Calculated properties

compound & symmetry & system & method & result \\
\hline
Ir3Co & I4/mmm & -2% uniaxial strain along [001] & HSE06 & density of states within about 0.2 eV of the Fermi level 0.521 states/eV per atom; spin polarisation near the Fermi level -20.92 %; largest spin moment on one atom 2.260 μB \\
U2Co3Si & No. 194 & (10-10)-oriented surface, film 8.7 angstroms in thickness & rVV10 & density of states within about 0.2 eV of the Fermi level 1.564 states/eV per atom; spin polarisation near the Fermi level 17.29 %; largest spin moment on one atom 1.306 μB \\
RuAl3 & No. 194 & +2% biaxial strain in (11-20), no Poisson relaxation & r2SCAN & density of states within about 0.2 eV of the Fermi level 0.246 states/eV per atom; mean in-plane stress, positive in tension 6.343 GPa \\
Sr2AgZn & No. 225 & - & HSE06 & density of states within about 0.2 eV of the Fermi level 0.757 states/eV per atom; mean Fermi velocity 5.806 10⁵ m/s \\
WIr2Ga & - & (110)-oriented slab, approximately 10 Å thick, with Al on the outermost Ga sites & PBEsol & density of states within about 0.2 eV of the Fermi level 0.644 states/eV per atom \\
Sc2Mg3Ge & No. 6 & - & r2SCAN & density of states within about 0.2 eV of the Fermi level 0.825 states/eV per atom \\
Y5SbP4 & No. 71 & - & LDA & density of states within about 0.2 eV of the Fermi level 0.137 states/eV per atom \\
Sc4ZrFe5 & No. 123 & 2 GPa & HSEsol & density of states within about 0.2 eV of the Fermi level 0.591 states/eV per atom; spin polarisation near the Fermi level -26.95 %; largest spin moment on one atom 2.519 μB \\